Calculated properties

Formula	Symmetry	Method	Remark	Result
spinel magnesium cobaltite	-	r2SCAN	-	magnetic moment 0.00 μB per formula unit
Pt2InTe3	P-3m1, trigonal	r2SCAN	-	net moment per formula unit 0.00 μB
CuBr (copper(I) bromide)	P6422, hexagonal	rev-vdW-DF2	-	total spin moment per formula unit 0.00 μB
rhombohedral sodium niobate	R3c, rhombohedral	r2SCAN	-	net moment 0.00 μB/formula unit
Ta5W11	Pm, monoclinic	r2SCAN	-	magnetic moment per formula unit 0.00 μB
Sc3CoNiPt	I4/mmm, tetragonal	LDA	-	net magnetic moment 0.00 μB/formula unit
monazite-type LaAsO4	P21/c	HSE06	-	total magnetic moment 0.00 μB/formula unit
Li3Co5O8	R-3m, rhombohedral	r2SCAN+U	-	magnetic moment per formula unit 0.00 μB
LaCuS2	P21/c	r2SCAN+rVV10	-	magnetic moment per formula unit 0.00 μB
In3SbTe2 (IST)	P-3m1, trigonal	r2SCAN	-	total magnetization 0.00 μB per formula unit
LiTiPd6	Fm-3m	r2SCAN	-	total spin moment 0.00 μB per formula unit
Fe3CoPdCu	P3m1	MS-PBEl	another spin order may be lower	total spin moment per formula unit 10.12 μB